Within PBEsol, the (0001) surface of rhombohedral Ir$_{3}$Fe$_{2}$ in R$\bar{3}$m, no. 166 (thickness t = 10.6 Å) is found to have a density of states within about 0.2 eV of the Fermi energy of 1.237 states/eV per atom, a near-E$_{F}$ spin polarization of 22.15 % and a highest spin moment of any atom of 2.242 Bohr magnetons.